{"compound": "Ge3Si2Sn", "space_group": "#156", "method": "revPBE", "cell volume V [Å³]": 153.0, "number of formula units Z": 1, "volume per atom [Å³]": 25.51}
{"compound": "Zn4TcN5", "space_group": "I-4", "method": "HSE", "conventional cell volume (20 atoms) [Å³]": 243.8, "volume per atom [Å³]": 12.19}
{"compound": "Ag2AlCu2", "space_group": "#160", "method": "MACE-MPA-0 (machine-learned potential)", "unit cell volume (hexagonal axes, 15 atoms) [Å³]": 228.2}
{"compound": "ReRuSbTi", "space_group": "#129", "method": "r²SCAN+rVV10", "unit cell volume [Å³]": 123.5, "number of formula units Z": 2, "volume per atom [Å³]": 15.44}